Computed values

Crystal & Space group & System & Theory & Median free path ℓ of the phonons that carry heat [nm] & Median heat-carrier speed [km/s] & Median lifetime of heat-carrying phonons [ps] \\
\hline
NaNd2RuO6 & P21/c & at 300 K & DFT (r2SCAN) & 42 & 2.8 & 12 \\
La2GeI2 & R-3m & at 300 K & r2SCAN+rVV10 & 32 & 1.5 & 19 \\
Rb2HgSnTe4 & I-42m & at 300 K & r2SCAN+rVV10 & 15 & 1.2 & 11 \\
Ba3Sr3As4P2 & P-62m & at 300 K & r2SCAN+rVV10 & 27 & 2.0 & 11 \\